Simulation summary

Within r²SCANh, MgMnTi2O6 (R3, rhombohedral) is found to have an Eg (r2SCANh) of 3.02 eV and an Eg,dir − Eg (r2SCANh) of 0.03 eV.